DFT results

At the DFT-LDA level, Ca6SSe5 (space group #12) shows a unit cell volume (Z = 2) of 579.2 Å³.

At the MS-B86bl level, Mg4PdAl (space group #97) shows a unit cell volume of 240.4 Å³, a number of atoms in the cell of 12 and a volume per atom of 20.03 Å³.

At the GGA-PBEsol level, TaTiRh2Cu8 (space group #115) shows a unit cell volume of 148.2 Å³, a number of atoms in the cell of 12 and a volume per atom of 12.35 Å³.

At the DFT-LDA level, tau-AlMn (space group P4/mmm) shows a unit cell volume (2 atoms) of 24.56 Å³ and a volume per atom of 12.28 Å³.

According to r²SCAN, SrC2 (space group #12) has a unit cell volume of 232.2 Å³, a number of formula units Z of 4 and a volume per atom of 19.35 Å³.

According to r²SCAN, Sc4TiO4 (space group #87) has a unit cell volume (18 atoms) of 214.2 Å³.

According to PET-OMat-S (machine-learned potential), rock-salt CaO (space group #225) has a unit cell volume of 113.4 Å³, a number of atoms in the cell of 8 and a volume per atom of 14.17 Å³.

At the SevenNet-l3i5 (machine-learned potential) level, ZrCoPt2 (space group #139) shows a unit cell volume of 126.6 Å³ and a number of formula units Z of 2.

At the r²SCAN+rVV10 level, Tl3In5Se8 (space group #89) shows a unit cell volume of 443.7 Å³, a number of atoms in the cell of 16 and a volume per atom of 27.73 Å³.

According to PBEsol+D3, Pb2CaI6 (space group #156) has a unit cell volume of 342.9 Å³ and a number of formula units Z of 1.

At the PET-OMat-S (machine-learned potential) level, Ca2FeO2F2 (space group #139) shows a unit cell volume of 187.4 Å³ and a number of formula units Z of 2.

At the r²SCAN+rVV10 level, Al4SiO8 (space group C2/m) shows a unit cell volume (Z = 2) of 245.7 Å³.

According to r²SCAN, InSn2Te3 (space group #164) has a unit cell volume (Z = 1) of 189.2 Å³ and a volume per atom of 31.53 Å³.

At the MACE-MPA-0 (machine-learned potential) level, MgPdRuGe2 (space group #119) shows a unit cell volume (10 atoms) of 175.6 Å³.

At the MACE-MPA-0 (machine-learned potential) level, Zn3As2O8 (space group #15) shows a unit cell volume of 786.3 Å³ and a number of atoms in the cell of 52.

At the MACE-MPA-0 (machine-learned potential) level, MoMnNi2 (space group #47) (remark: not the ground state) shows a unit cell volume of 49.83 Å³ and a number of formula units Z of 1.